Simulation summary

hexagonal La₈Ru₃Si₁₂ (P6̄m2, hexagonal) by r2SCAN => average formation energy E_f for a vacancy set 1.76 eV
hcp Mg (P6₃/mmc, hexagonal) by r2SCAN => average formation energy E_f for a vacancy set 0.96 eV
Sc2MoAl3 (R-3m) by r2SCAN => average formation energy E_f for a vacancy set 2.37 eV
hexagonal GdCu₂Zn (P6₃/mmc, hexagonal) by r2SCAN => average formation energy E_f for a vacancy set 1.08 eV